| Crystal | Space group | System | Theory | Remark | Result |
|---|---|---|---|---|---|
| Li4SeO5 | C2/c | Cl dopant on an O site (ClO), site 8f at 0.18 0.33 0.66 | r²SCAN with HSE06 band edges | - | zero-phonon line energy E_ZPL for capture of a hole by the defect with charge 0 2.94 eV; Franck–Condon relaxation energy on hole trapping by the 0 charge state 1.64 eV; average vibrational quantum for hole capture by a center of charge 0 64 meV; lower bound on the Huang–Rhys factor S for hole capture in charge state 0 25.7; classical barrier ΔEb for non-radiative hole capture in the 0 charge state 0.26 eV; peak emission energy Eem for hole capture at charge 0 (if radiative) 1.30 eV |
| AlRh/a-HfO2 | - | - | r²SCAN with HSE06 band edges | a learned potential made the glass; doubtful | φBp 3.878 eV |
| InZnPt | P-62m | - | DFT-r2SCAN | - | colour parameter L* 90; CIELAB red-green coordinate a* 0.00; b* coordinate in CIELAB colour space 6; chroma C* 6 |
| MnCrTi(PO4)3 | R3c | - | r²SCAN+U | - | shear modulus G 67.1 GPa; Young's modulus 175 GPa; negative ratio of transverse to axial strain 0.30; density 3.32 g/cm3; bulk modulus B 146 GPa; A^U 0.03 |
| AgSrBaGe3 | Fmmm | - | DFT-r2SCAN | - | EFG tensor eigenvalue Vzz for Ba 2.89 ×10²¹ V/m²; quadrupole asymmetry parameter for barium 0.18; size of the Ba NMR quadrupolar coupling CQ 16.5 MHz; max. NQR freq. (Ba) 8.28 MHz; EFG tensor eigenvalue Vzz for Sr 0.65 ×10²¹ V/m²; quadrupole asymmetry parameter for strontium 0.38 |
| Ta4Li2O11 | R-3c | - | DFT-r2SCAN | - | static dielectric constant κ 49.0 |
| thallium indium disulfide (0001) (P6_3/mmc) on top of lead titanate (100) (P4mm), fit 2 | - | - | r²SCAN+rVV10 with HSE06 band edges | - | ΔEv (TlInS2 relative to PbTiO3) 1.54 eV; ΔEc (TlInS2 relative to PbTiO3) -0.538 eV |
| Al3MgLa | I-4m2 | - | DFT-r2SCAN | - | real dielectric function ε1(633 nm) -0.72; optical dielectric constant (imaginary part, 633 nm) 28 |